Q: What does DFT-r2SCAN give for Zr2TiInN (P4/mmm)?
A: The PDOS(E_F) of zirconium 4d orbitals per eV per atom of Zr is 0.65, the PDOS(E_F) of titanium 3d orbitals per eV per atom of Ti is 0.27, the PDOS(E_F) of indium 5s orbitals per eV per atom of In is 0.005, the PDOS(E_F) of indium 5p orbitals per eV per atom of In is 0.046 and the PDOS(E_F) of nitrogen 2p orbitals per eV per atom of N is 0.041.